Simulation summary

## Cu6Al2B (space group Fm-3m)
rev-vdW-DF2 results
density of states within about 0.2 eV of the Fermi energy: 0.317 states/eV per atom

## Gd2Ge2O7 (110) surface (space group C2/m), film thickness 11.1 Å
r²SCAN results
largest local magnetic moment (spin contribution): 6.752 Bohr magnetons